Q: What does r2SCAN+rVV10 give for Ba₃V₂S₈ [R3̄m]?
A: The M_tot per f.u. is 0.00 μ_B.

Task: estimate the vdW-DF2 result for VSnO₄ [Cmmm].
Answer: M_tot per f.u. 1.00 μ_B

Q: What does HSE06+D3 give for Mg₅ZnBi₃Sb [P3m1]?
A: The M_tot per f.u. is 0.00 μ_B.

Task: estimate the r2SCAN+D4 result for stibioclaudetite (SbAsO₃).
Answer: M_tot per f.u. 0.00 μ_B

Q: What does r2SCAN+U+rVV10 give for Tl₃FeCl₅ [I422]?
A: The M_tot per f.u. is 0.00 μ_B.

Task: estimate the DFT (r2SCAN) result for ScMnAl₅ [P4/mmm].
Answer: M_tot per f.u. 0.00 μ_B

Task: estimate the DFT (r2SCAN) result for L12 Fe₃Pt.
Answer: M_tot per f.u. 9.09 μ_B

Q: What does r2SCAN+rVV10 give for ScU3Sb2Te3 [P63/mcm]?
A: The M_tot per f.u. is 9.6 μ_B.

Task: estimate the DFT-LDA result for Fe₁₀CoPd [C2/m] (remark: another spin order may be lower).
Answer: M_tot per f.u. 27.24 μ_B

Task: estimate the DFT (PBEsol) result for Fe₃PtNi₃ [I4mm] (remark: doubtful: it relaxed to a cell whose proportions differ from the given one's by over 8%; another spin order may be lower).
Answer: M_tot per f.u. 10.04 μ_B

Task: estimate the DFT (r2SCAN) result for Mn₂PtZn [P4/mmm].
Answer: M_tot per f.u. 0.00 μ_B

Task: estimate the r2SCAN+rVV10 result for Sc₃ZrSi₃Bi [Cmcm].
Answer: M_tot per f.u. 0.00 μ_B

Q: What does r2SCAN+U give for KCuAlO₃ [Pmma]?
A: The M_tot per f.u. is 0.00 μ_B.

Task: estimate the DFT (r2SCAN) result for Cu₃GaO₃ [P1].
Answer: M_tot per f.u. 0.00 μ_B

Q: What does DFT (r2SCAN) give for KZr₃Te₂ [P4/mmm]?
A: The M_tot per f.u. is 0.00 μ_B.

Task: estimate the r2SCAN+rVV10 result for Mg₁₁ZnSe₁₂ [P3m1].
Answer: M_tot per f.u. 0.00 μ_B